crystal  symmetry  functional  result
monoclinic Cr5Te8  -  r2SCAN+rVV10  states at Fermi level with spin-orbit coupling 0.27 per eV per atom
Ca-Rh-Ir compound Ca2Rh3Ir  P63/mmc, no. 194  r2SCAN  states at Fermi level with spin-orbit coupling 0.67 per eV per atom; cohesive energy with spin-orbit coupling 4.86 eV/atom
Ta-Pt compound TaPt  Pmma, no. 51  r2SCAN  states at Fermi level with spin-orbit coupling 0.47 per eV per atom; cohesive energy with spin-orbit coupling 7.00 eV/atom
Mg-Au-In compound Mg8Au2In3  Cmmm, no. 65  r2SCAN  states at Fermi level with spin-orbit coupling 0.36 per eV per atom